First-principles data

[DFT-r2SCAN] LaIr2Zn2 in P4/mmm: ⟨q_Bader⟩(La) = 1.65 e, ⟨q_Bader⟩(Ir) = -1.13 e, ⟨q_Bader⟩(Zn) = 0.30 e
[DFT-r2SCAN] KH3PO3F in P21/c: ⟨q_Bader⟩(K) = 0.90 e, ⟨q_Bader⟩(H) = 0.27 e, ⟨q_Bader⟩(P) = 3.67 e, ⟨q_Bader⟩(O) = -1.52 e, ⟨q_Bader⟩(F) = -0.81 e
[DFT-r2SCAN] VRh2 in Pnma: ⟨q_Bader⟩(V) = 1.28 e, ⟨q_Bader⟩(Rh) = -0.64 e
[DFT-r2SCAN] LaZnAsO in R-3m: ⟨q_Bader⟩(La) = 1.99 e, ⟨q_Bader⟩(Zn) = 0.58 e, ⟨q_Bader⟩(As) = -1.19 e, ⟨q_Bader⟩(O) = -1.38 e
[DFT-r2SCAN] La3Co2Sn7 in Cmmm: ⟨q_Bader⟩(La) = 1.40 e, ⟨q_Bader⟩(Co) = -0.55 e, ⟨q_Bader⟩(Sn) = -0.45 e
[DFT-r2SCAN] Ru6CuP4 in P-6m2: ⟨q_Bader⟩(Ru) = 0.09 e, ⟨q_Bader⟩(Cu) = 0.43 e, ⟨q_Bader⟩(P) = -0.24 e
[DFT-r2SCAN] Ce6Ru2Hg in C2/m: ⟨q_Bader⟩(Ce) = 0.72 e, ⟨q_Bader⟩(Ru) = -1.33 e, ⟨q_Bader⟩(Hg) = -1.64 e
[DFT-r2SCAN] Y4PtIn3 in P4/mmm: ⟨q_Bader⟩(Y) = 1.50 e, ⟨q_Bader⟩(Pt) = -2.01 e, ⟨q_Bader⟩(In) = -1.34 e
[DFT-r2SCAN] Rh5B2 in C2/c: ⟨q_Bader⟩(Rh) = -0.05 e, ⟨q_Bader⟩(B) = 0.12 e
[DFT-r2SCAN] Sr2PtCu in Amm2: ⟨q_Bader⟩(Sr) = 1.30 e, ⟨q_Bader⟩(Pt) = -1.74 e, ⟨q_Bader⟩(Cu) = -0.86 e
[DFT-r2SCAN] Ru3AlSi2 in P4/mmm: ⟨q_Bader⟩(Ru) = -1.26 e, ⟨q_Bader⟩(Al) = 2.10 e, ⟨q_Bader⟩(Si) = 0.84 e
[DFT-r2SCAN] Ba2PdZn2 in C2/m: ⟨q_Bader⟩(Ba) = 1.13 e, ⟨q_Bader⟩(Pd) = -1.13 e, ⟨q_Bader⟩(Zn) = -0.56 e
[DFT-r2SCAN] CaZr5N6 in C2/m: ⟨q_Bader⟩(Ca) = 1.35 e, ⟨q_Bader⟩(Zr) = 2.06 e, ⟨q_Bader⟩(N) = -1.94 e
[r²SCAN+rVV10] KCu2IBrCl in P21/m: ⟨q_Bader⟩(K) = 0.86 e, ⟨q_Bader⟩(Cu) = 0.43 e, ⟨q_Bader⟩(I) = -0.36 e, ⟨q_Bader⟩(Br) = -0.64 e, ⟨q_Bader⟩(Cl) = -0.72 e
[DFT-r2SCAN] Sr2InGe in Amm2: ⟨q_Bader⟩(Sr) = 1.33 e, ⟨q_Bader⟩(In) = -1.07 e, ⟨q_Bader⟩(Ge) = -1.60 e
[DFT-r2SCAN] LaNiRhSb2 in P4/nmm: ⟨q_Bader⟩(La) = 1.56 e, ⟨q_Bader⟩(Ni) = -0.46 e, ⟨q_Bader⟩(Rh) = -0.69 e, ⟨q_Bader⟩(Sb) = -0.20 e
[r²SCAN+rVV10] BaPdSb in P63/mmc: ⟨q_Bader⟩(Ba) = 1.32 e, ⟨q_Bader⟩(Pd) = -0.72 e, ⟨q_Bader⟩(Sb) = -0.60 e
[DFT-r2SCAN] Sc6FeGa2 in P-62m: ⟨q_Bader⟩(Sc) = 1.30 e, ⟨q_Bader⟩(Fe) = -3.17 e, ⟨q_Bader⟩(Ga) = -2.30 e
[r²SCAN+rVV10] Y6Sn2SbTe3 in C2/m: ⟨q_Bader⟩(Y) = 1.70 e, ⟨q_Bader⟩(Sn) = -2.00 e, ⟨q_Bader⟩(Sb) = -1.83 e, ⟨q_Bader⟩(Te) = -1.45 e
[DFT-r2SCAN] LaSc2Zn9 in R-3m: ⟨q_Bader⟩(La) = 1.35 e, ⟨q_Bader⟩(Sc) = 1.47 e, ⟨q_Bader⟩(Zn) = -0.48 e
[r²SCAN+U] V4O9 in Cmmm: ⟨q_Bader⟩(V) = 2.28 e, ⟨q_Bader⟩(O) = -1.01 e
[DFT-r2SCAN] Pd6CuTe in C2/m: ⟨q_Bader⟩(Pd) = -0.11 e, ⟨q_Bader⟩(Cu) = 0.28 e, ⟨q_Bader⟩(Te) = 0.40 e
[r²SCAN+rVV10] K6RaBr8 in Fm-3m: ⟨q_Bader⟩(K) = 0.84 e, ⟨q_Bader⟩(Ra) = 1.56 e, ⟨q_Bader⟩(Br) = -0.83 e
[r²SCAN+rVV10] Sc3Se4 in R-3m: ⟨q_Bader⟩(Sc) = 1.71 e, ⟨q_Bader⟩(Se) = -1.28 e